First-principles data

r2SCAN+rVV10 run on Mg3 S9 Sb4(20-3) slab [C2/m] finished: surface energy σ = 0.45 J m-2
r2SCAN+rVV10 and r2SCAN run on tin oxide SnO [Pmn2_1] finished: maximum longitudinal piezoelectric coefficient e33* = 0.73 C/m², highest longitudinal piezoelectric charge constant d = 65.6 pC/N, maximum shear piezoelectric charge constant = 74.6 pC/N, magnitude of the hydrostatic piezoelectric strain constant = 31.8 pC/N, largest longitudinal piezoelectric voltage constant = 432 mV m/N, max. thickness-mode k² = 23.1 %